DFT results

hybrid DFT (HSE06) run on ZnCuMgSr (R3m) finished: conventional cell volume (hexagonal axes, Z = 3) = 301.3 Å³
PET-OMAD-S (machine-learned potential) run on PdRh₂Hf (P4/mmm) finished: conventional cell volume (Z = 1) = 59.69 Å³, volume per atom = 14.92 Å³
r2SCAN+rVV10 run on CaBeO₄H₄ (Cc) finished: conventional cell volume (40 atoms) = 322.0 Å³
EAM (force field) run on CoZrMg (Cmcm) (remark: doubtful: it relaxed to a cell whose proportions differ from the given one's by over 8%) finished: conventional cell volume (12 atoms) = 214.9 Å³
r2SCAN+rVV10 run on WSnCu₆Se₈ (F4̄3m) finished: conventional cell volume (64 atoms) = 1412 Å³
r2SCAN0 run on nine-layer rhombohedral barium ruthenate finished: conventional cell volume (hexagonal axes, 45 atoms) = 623.7 Å³
DFT (PBE) run on Al₃P₂As (Imm2) finished: conventional cell volume (12 atoms) = 261.2 Å³
hybrid DFT (HSE06) run on RhHfGe (Pnma) finished: conventional cell volume (12 atoms) = 195.7 Å³
DFT (r2SCAN) run on BiF₃ (bismuth trifluoride) (Cmcm) finished: conventional cell volume (Z = 4) = 217.8 Å³
GAM run on HgCd₃S₄ (P4̄3m) finished: conventional cell volume = 217.8 Å³, number of formula units Z = 1, volume per atom = 27.23 Å³
DFT (LDA) run on I₂Br (C2) (remark: doubtful: it relaxed to a cell whose proportions differ from the given one's by over 8%) finished: conventional cell volume = 428.2 Å³, number of atoms in the cell = 12
DFT (r2SCAN) run on PdRu₃Ti₈ (P4/mmm) finished: conventional cell volume (12 atoms) = 184.1 Å³
r2SCAN+U run on Mn3AsBr3 (Pm-3m) finished: conventional cell volume (Z = 1) = 165.7 Å³
DFT (r2SCAN) run on SmAg2In (Fm-3m) finished: conventional cell volume (Z = 4) = 347.2 Å³
PET-OMat-S (machine-learned potential) run on BiNaCl₆ (R3̄m) finished: conventional cell volume (hexagonal axes) = 840.5 Å³, number of formula units Z = 3, volume per atom = 35.02 Å³
DFT (PBEsol) run on Co₂SbAsS₂ (P2₁) finished: conventional cell volume (12 atoms) = 178.9 Å³
hybrid DFT (HSE06) run on BiNa₂Rb (Fm3̄m) (remark: doubtful: two programs disagree under PBEsol) finished: conventional cell volume (Z = 4) = 516.1 Å³
DFT (r2SCAN) run on chalcopyrite-type copper iron selenide finished: conventional cell volume = 337.6 Å³, number of formula units Z = 4, volume per atom = 21.10 Å³
AM05 run on ZnTa₂Si (Pmmm) finished: conventional cell volume (4 atoms) = 60.92 Å³
r2SCAN+U+rVV10 run on TaFe₃O₇ (C2/m) finished: conventional cell volume (Z = 4) = 581.7 Å³
DFT (PBEsol) run on Tl₂Ag₂S₃Te (P1) finished: conventional cell volume (8 atoms) = 215.4 Å³
SevenNet-l3i5 (machine-learned potential) run on GaZr₂N (R3m) finished: conventional cell volume (hexagonal axes, Z = 3) = 193.9 Å³
r2SCAN+SOC run on YScZn2Ga2 (P-3m1) finished: conventional cell volume (Z = 1) = 112.0 Å³
DFT (PBEsol) run on YScN2 (C2/m) finished: conventional cell volume (24 atoms) = 306.0 Å³